DFT-PBEsol run on La₄NdRu₄As₂P₂O₆ in I4/mmm finished: formation energy from the elements = -2.18 eV atom⁻¹
r2SCAN+rVV10 run on Bi₄Sb₃Br₂₁ in R3̄ finished: formation energy from the elements = -0.74 eV atom⁻¹
DFT-r2SCAN run on langasite-type La₃Ga₅HfO₁₄ finished: formation energy from the elements = -2.89 eV atom⁻¹
r2SCAN+rVV10 run on AcSiS₃ in P2₁/c finished: formation energy from the elements = -1.72 eV atom⁻¹
MACE-MPA-0+D3(BJ) (machine-learned potential) run on LiGeNO in Pmmn finished: formation energy from the elements = -1.21 eV atom⁻¹
r2SCAN+rVV10 run on CsLi₂NbS₄ in I4̄2m finished: formation energy from the elements = -1.34 eV atom⁻¹
r2SCAN+D3(BJ) run on Sc2CF2 in R-3m finished: formation energy from the elements = -2.73 eV atom⁻¹
DFT-PBEsol run on In₂B₃As₄Sb in Cm finished: formation energy from the elements = 0.18 eV atom⁻¹
DFT-r2SCAN run on inverse spinel Zn2SnO4 in Imma finished: formation energy from the elements = -1.72 eV atom⁻¹
revTPSS run on B19 TiPt in Pmma finished: formation energy from the elements = -0.91 eV atom⁻¹
r2SCAN+U run on MgNiF₄ in Cmmm finished: formation energy from the elements = -3.08 eV atom⁻¹
HSE06+D3(BJ) run on ZrSn3S6Te2 in P3m1 (remark: doubtful: it includes the strain energy of another functional's geometry) finished: formation energy from the elements = -0.70 eV atom⁻¹
DFT-r2SCAN run on Nb2Pt3S8 in Pbam finished: formation energy from the elements = -0.88 eV atom⁻¹
DFT-HSE06 run on Cs2Ba3(P2O7)2 in P212121 finished: formation energy from the elements = -2.75 eV atom⁻¹
r2SCAN+rVV10 run on Ga₂ZrCl₆ in P2₁/c finished: formation energy from the elements = -1.58 eV atom⁻¹
DFT-r2SCAN run on Ba₂SrIn in P4mm finished: formation energy from the elements = -0.30 eV atom⁻¹
DFT-r2SCAN run on La₃CuO in Cmcm finished: formation energy from the elements = -1.25 eV atom⁻¹
DFT-PBEsol run on Ba₂MgTe₂F₂ in P4̄m2 finished: formation energy from the elements = -2.44 eV atom⁻¹
DFT-r2SCAN run on AgGa(SeO₄)₂ in C2/m finished: formation energy from the elements = -0.90 eV atom⁻¹
DFT-PBEsol run on BeCu2SnS4 in I-4 finished: formation energy from the elements = -0.56 eV atom⁻¹
r2SCAN+U run on La₃FeO₆ in Cmc2₁ finished: formation energy from the elements = -3.30 eV atom⁻¹
DFT-r2SCAN run on Zr₇Co₃ in P6₃mc finished: formation energy from the elements = -0.16 eV atom⁻¹
r2SCAN+U run on LaMgMnSnO₆ in Pc finished: formation energy from the elements = -2.60 eV atom⁻¹
vdW-DF-cx run on Ge₃As₂Se₆ in R3̄m finished: formation energy from the elements = -0.19 eV atom⁻¹
DFT-r2SCAN run on La₂MnO₄ in I4/mmm finished: formation energy from the elements = -3.16 eV atom⁻¹
PET-OMat-S (machine-learned potential) run on MgPd₂Cd in Fm3̄m finished: formation energy from the elements = -0.57 eV atom⁻¹
PET-OMat-S (machine-learned potential) run on Cd4Cu in I4/mmm finished: formation energy from the elements = 0.04 eV atom⁻¹
DFT-r2SCAN run on Mn₃Ir₅ in Cmmm finished: formation energy from the elements = -0.33 eV atom⁻¹
r2SCAN+rVV10 run on K₂MnU₂Te₆ in C2/m finished: formation energy from the elements = -1.01 eV atom⁻¹
r2SCAN+rVV10 run on EuLuAgTe₃ in Cmcm finished: formation energy from the elements = -1.32 eV atom⁻¹
DFT-r2SCAN run on CeRh4B4 in P42/nmc finished: formation energy from the elements = -0.60 eV atom⁻¹
DFT (LDA) run on In₂SnSTe₂ in P3m1 (remark: doubtful: it includes the strain energy of another functional's geometry) finished: formation energy from the elements = -0.31 eV atom⁻¹